When MAX-phase V2GaC is calculated with DFT (r2SCAN), the incompressibility is 189 GPa. We ran r²SCAN+rVV10 on the 119Sn Mössbauer resonance in In7SnBi5 (Cm) and found that its Sn IS vs. CaSnO3 or SnO2 is 2.74 mm/s, its Sn Mössbauer ΔEQ is 0.13 mm/s, its main component Vzz of the EFG tensor at Sn is -1.48 ×10²¹ V/m² and its (Vxx − Vyy)/Vzz at the Sn site is 0.51. We ran r²SCAN+rVV10 on Nd3S2Br5 (Pnma) and found that its conduction-band effective mass is 2.00 mₑ. When RbTl(SH)2 (I4/m) is calculated with DFT (r2SCAN), the average Bader volume of Rb is 26.6 Å^3, the average Bader volume of Tl is 32.2 Å^3, the average Bader volume of H is 6.5 Å^3 and the average Bader volume of S is 31.0 Å^3. When Gd6RuSi2S14 (P3) is calculated with DFT (r2SCAN), the enthalpy of formation is -1.81 eV atom⁻¹. We ran DFT (r2SCAN) on CrNiRu3 (P21/m) and found that its saturation magnetization is 0.11 T and its Fermi-level spin polarization is -3 %. We ran DFT (r2SCAN) on La5Co2Sb (I4/mcm) and found that its magnitude of the Co spin magnetic moment with spin-orbit coupling is 1.19 μ_B. When Sc8CS4 (R-3m) is calculated with DFT (r2SCAN), the unscreened Drude plasma energy is 1.47 eV, the minimum Drude plasma frequency over polarization directions is 1.39 eV, the energy of the lowest-lying plasmon is 13.70 eV, the plasmonic quality factor −ε1/ε2 at 633 nm is 0.10, the total solar absorptance of an opaque surface is 50 % and the visible light transmittance of a 10 nm film is 39 %. We ran DFT (r2SCAN) on Ba4NpZr3O12 (Im-3m) and found that its calculated VBM–CBM gap is 1.68 eV. When MgY3C (Pm-3m) is calculated with DFT-PBEsol (remark: without LO-TO splitting), the highest-frequency Γ mode without LO–TO splitting is 246 cm^-1. We ran DFT (r2SCAN) on Ga3Sn (I4/mmm) and found that its free-carrier plasma frequency is 11.04 eV, its rms electron group velocity at EF is 15.5 ×10⁵ m/s, its ρ·λ is 6.56 ×10⁻¹⁶ Ω m², its minimum plasma frequency is 11.02 eV, its largest principal plasma frequency is 11.09 eV and its resistivity × MFP along the best axis is 6.50 ×10⁻¹⁶ Ω m². When CdMnI4 (C2/m) is calculated with r²SCAN+U+rVV10, the avg. Bader charge (Cd) is 0.90 e, the avg. Bader charge (Mn) is 1.22 e and the avg. Bader charge (I) is -0.53 e. We ran DFT (r2SCAN) on Zr6ReOs2 (I4/mcm) and found that its calculated VBM–CBM gap is 0.00 eV. When La2Mg3 (P4/mmm) is calculated with DFT (r2SCAN), the ρ_calc is 3.89 g/cm^3. When EuCdB5O10 (P21/c) is calculated with DFT (r2SCAN), the main component Vzz of the EFG tensor at Cd is 6.95 ×10²¹ V/m² and the (Vxx − Vyy)/Vzz at the Cd site is 0.71. When In2NP (R3m) is calculated with PET-OMat-S (machine-learned potential), the average volume per atom is 21.0 Å³ per atom. We ran r²SCAN+rVV10 on AgS4 (C2/m) and found that its average Bader volume of Ag is 20.8 Å^3 and its average Bader volume of S is 24.2 Å^3. When SrBPO5 (P3_121) is calculated with Boltzmann equation in r²SCAN, the proportion of κL due to wave-like phonon tunnelling at room temperature (Boltzmann equation, r2SCAN) is 30.83 %, the max/min LTC anisotropy at room temperature (DFT-r2SCAN + BTE) is 3.37, the κ_lat along the lowest-conductivity axis (T = 300 K, BTE, r²SCAN) is 0.98 W/(m·K), the mean relative phonon linewidth at room temperature (BTE, r2SCAN) is 4.35 % and the isotropic average of the lattice thermal conductivity at room temperature at the r2SCAN level is 1.76 W/(m·K). When an interstitial hydrogen atom in wurtzite-stannite Cu2CdGeS4 (Pmn2_1) (in the growth that favours it most) is calculated with r²SCAN with HSE06 band edges, the formation energy in the +1 charge state with the Fermi level at the valence band maximum is 0.86 eV, the formation energy in the 0 charge state with the Fermi level at the valence band maximum is 2.46 eV and the formation energy in the -1 charge state with the Fermi level at the valence band maximum is 3.14 eV. When Mn3GeO6 (R3) is calculated with r²SCAN+U, the shear modulus μ is 72.0 GPa, the elastic modulus is 191 GPa, the Poisson's ratio (μ) is 0.32, the ρ_calc is 5.33 g/cm^3, the B is 179 GPa and the Ranganathan–Ostoja-Starzewski anisotropy index is 0.53. We ran DFT (LDA) on La2Au (R-3m) and found that its mean density of states in a window of roughly ±0.2 eV centred on EF is 1.586 states/eV per atom and its mean Fermi velocity ⟨vF⟩ is 2.507 10⁵ m/s. We ran r²SCAN+rVV10 on Ce2TeS2 (P-3m1) and found that its formation energy relative to the convex hull is 0.0 meV/atom, its atomization energy per atom is 5.67 eV atom⁻¹, its ρ_calc is 5.37 g/cm^3 and its energy of formation including the spin-orbit interaction is -2.194 eV atom⁻¹. We ran DFT (r2SCAN) on ordered In0.75Ga0.25P (P-43m) (at 600 K) and found that its median mean free path of heat carriers is 220 nm, its median speed of heat-carrying phonons is 2.4 km s⁻¹ and its τ_median of heat-conducting phonons is 78 ps. When AsO2 (Im-3m) is calculated with DFT (LDA), the lowest optical phonon frequency at Γ (imaginary shown as negative) is 102.0 cm^-1.